Computed values

Q: What does DFT (PBEsol) give for intermetallic Nb2RuMo in Pmmm, orthorhombic?
A: The minimum optical phonon frequency ω_min at the Γ point (imaginary modes negative) is 109.2 1/cm, the average linear CTE at 300 K is 6.387 ppm/°C, the overall Grueneisen parameter (T = 300 K) is 1.853, the Cp(300 K) is 96.80 J/(mol K) and the absolute entropy at 298.15 K is 125.32 J/(mol K).

Q: What does DFT (PBEsol) give for intermetallic MgLaAgIn in F-43m, cubic?
A: The minimum optical phonon frequency ω_min at the Γ point (imaginary modes negative) is 76.90 1/cm, the average linear CTE at 300 K is 16.38 ppm/°C, the overall Grueneisen parameter (T = 300 K) is 1.751, the Cp(300 K) is 100.64 J/(mol K) and the absolute entropy at 298.15 K is 178.68 J/(mol K).

Task: estimate the PET-OMAD-S (machine-learned potential) result for VW in Cmme.
Answer: minimum optical phonon frequency ω_min at the Γ point (imaginary modes negative) 97.88 1/cm, average linear CTE at 300 K 6.481 ppm/°C, overall Grueneisen parameter (T = 300 K) 1.672, Cp(300 K) 46.92 J/(mol K) and absolute entropy at 298.15 K 59.64 J/(mol K)

Q: What does DFT (r2SCAN) give for the platinum nickel silicide PtNiSi in F-43m, cubic?
A: The minimum optical phonon frequency ω_min at the Γ point (imaginary modes negative) is 209.3 1/cm, the average linear CTE at 300 K is 8.111 ppm/°C, the overall Grueneisen parameter (T = 300 K) is 1.864, the Cp(300 K) is 68.76 J/(mol K) and the absolute entropy at 298.15 K is 86.04 J/(mol K).

Task: estimate the DFT (PBEsol) result for YScP2 in R-3m.
Answer: minimum optical phonon frequency ω_min at the Γ point (imaginary modes negative) 170.7 1/cm, average linear CTE at 300 K 8.998 ppm/°C, linear thermal expansion coefficient perpendicular to the c axis at 300 K 9.164 ppm/°C, αc at 300 K 8.667 ppm/°C, overall Grueneisen parameter (T = 300 K) 1.403 and Cp(300 K) 91.00 J/(mol K)

Task: estimate the DFT (r2SCAN) result for intermetallic WMo2 in Fmmm, orthorhombic.
Answer: minimum optical phonon frequency ω_min at the Γ point (imaginary modes negative) 132.6 1/cm, average linear CTE at 300 K 4.771 ppm/°C, overall Grueneisen parameter (T = 300 K) 1.662, Cp(300 K) 71.40 J/(mol K) and absolute entropy at 298.15 K 89.01 J/(mol K)

Task: estimate the PET-OMAD-S (machine-learned potential) result for the titanium platinum silicide TiPtSi in Pnma, orthorhombic.
Answer: minimum optical phonon frequency ω_min at the Γ point (imaginary modes negative) 78.79 1/cm, average linear CTE at 300 K 8.732 ppm/°C, overall Grueneisen parameter (T = 300 K) 1.933, Cp(300 K) 67.53 J/(mol K) and absolute entropy at 298.15 K 82.29 J/(mol K)

Q: What does DFT (PBEsol) give for intermetallic CoNi2Al3 in P4/mmm, tetragonal?
A: The minimum optical phonon frequency ω_min at the Γ point (imaginary modes negative) is 150.6 1/cm, the average linear CTE at 300 K is 10.89 ppm/°C, the overall Grueneisen parameter (T = 300 K) is 1.827, the Cp(300 K) is 136.26 J/(mol K) and the absolute entropy at 298.15 K is 145.32 J/(mol K).

Task: estimate the PET-OMAD-S (machine-learned potential) result for Ga4PAs2Sb in P-4m2.
Answer: minimum optical phonon frequency ω_min at the Γ point (imaginary modes negative) 56.07 1/cm, average linear CTE at 300 K 7.340 ppm/°C, overall Grueneisen parameter (T = 300 K) 0.837, Cp(300 K) 186.48 J/(mol K) and absolute entropy at 298.15 K 267.36 J/(mol K)

Task: estimate the DFT (PBEsol) result for MoPt2-type CrNi2 in Immm.
Answer: minimum optical phonon frequency ω_min at the Γ point (imaginary modes negative) 191.6 1/cm, average linear CTE at 300 K 10.03 ppm/°C, overall Grueneisen parameter (T = 300 K) 2.118, Cp(300 K) 70.98 J/(mol K) and absolute entropy at 298.15 K 78.09 J/(mol K)

Q: What does PET-OMAD-S (machine-learned potential) give for B2PN in R3m, rhombohedral?
A: The minimum optical phonon frequency ω_min at the Γ point (imaginary modes negative) is 287.9 1/cm, the average linear CTE at 300 K is 4.320 ppm/°C, the linear thermal expansion coefficient perpendicular to the c axis at 300 K is 5.791 ppm/°C, the αc at 300 K is 1.379 ppm/°C, the overall Grueneisen parameter (T = 300 K) is 1.107 and the Cp(300 K) is 52.72 J/(mol K).

Task: estimate the PET-OMAD-S (machine-learned potential) result for intermetallic MoNb in Fd-3m, cubic.
Answer: minimum optical phonon frequency ω_min at the Γ point (imaginary modes negative) 193.4 1/cm, average linear CTE at 300 K 5.980 ppm/°C, overall Grueneisen parameter (T = 300 K) 1.523, Cp(300 K) 47.16 J/(mol K) and absolute entropy at 298.15 K 60.76 J/(mol K)